{"formula": "CsMgF3", "sg": "P63/mmc, #194", "xc": "HSE06", "total magnetization [μB per formula unit]": 0.00}
{"formula": "VMnRu2", "sg": "Fm-3m, #225", "xc": "r²SCAN", "total magnetization [μB per formula unit]": 4.06}
{"formula": "KCoO2", "sg": "I-42d, #122", "xc": "r²SCAN", "total magnetization [μB per formula unit]": 0.00}
{"formula": "Co2GaSb", "sg": "C2/m", "xc": "r²SCAN", "total magnetization [μB per formula unit]": 0.00}
{"formula": "MgGa2N2", "sg": "R-3m, #166", "xc": "r²SCAN", "total magnetization [μB per formula unit]": 0.00}
{"formula": "Cs6BaCl8", "sg": "Fm-3m", "xc": "r²SCAN", "total magnetization [μB per formula unit]": 0.00}
{"formula": "Sc2AlO3(BO3)", "sg": "C2/m, #12", "xc": "PBEsol", "total magnetization [μB per formula unit]": 0.00}
{"formula": "AlWO3F3", "sg": "R3, #146", "xc": "r²SCAN", "total magnetization [μB per formula unit]": 0.00}
{"formula": "Cs3LuH6", "sg": "C2/m, #12", "xc": "HSE06", "total magnetization [μB per formula unit]": 0.00}
{"formula": "Ca3TeSeS", "sg": "P3m1", "xc": "r²SCAN+rVV10", "total magnetization [μB per formula unit]": 0.00}
{"formula": "Zr2VRe", "sg": "R-3m, #166", "xc": "r²SCAN", "total magnetization [μB per formula unit]": 0.00}
{"formula": "MgVRhIr", "sg": "F-43m", "xc": "r²SCAN", "total magnetization [μB per formula unit]": 1.0}
{"formula": "Ca4SbBr5", "sg": "Cmmm", "xc": "r²SCAN+rVV10", "total magnetization [μB per formula unit]": 0.00}
{"formula": "Ti9W9Re8Tc6", "sg": "Fm-3m", "xc": "PBEsol", "total magnetization [μB per formula unit]": 0.00}
{"formula": "TeS4O14", "sg": "P21/c", "xc": "r²SCAN+rVV10", "total magnetization [μB per formula unit]": 0.00}
{"formula": "ScTeCl", "sg": "Cmcm, #63", "xc": "r²SCAN+rVV10", "total magnetization [μB per formula unit]": 0.00}
{"formula": "RbCuSbCl6", "sg": "P1, #1", "xc": "r²SCAN+rVV10", "total magnetization [μB per formula unit]": 0.00}
{"formula": "FeCoB", "sg": "Fmmm", "xc": "revPBE", "total magnetization [μB per formula unit]": 3.04}
{"formula": "FeCrF6", "sg": "R-3, #148", "xc": "PBE0", "total magnetization [μB per formula unit]": 2.0}
{"formula": "antifluorite Li2O", "xc": "r²SCAN+rVV10", "total magnetization [μB per formula unit]": 0.00}
{"formula": "Mg3PN", "sg": "Pnma, #62", "xc": "r²SCAN", "total magnetization [μB per formula unit]": 0.00}
{"formula": "Na2MnSnS4", "sg": "P2/m, #10", "xc": "PBE", "total magnetization [μB per formula unit]": 0.00}
{"formula": "RuCoAg2", "sg": "Fm-3m, #225", "xc": "PBEsol", "remark": "another spin order may be lower", "total magnetization [μB per formula unit]": 3.34}
{"formula": "Ni3Al3Si4", "sg": "Im-3m", "xc": "PBE", "total magnetization [μB per formula unit]": 0.00}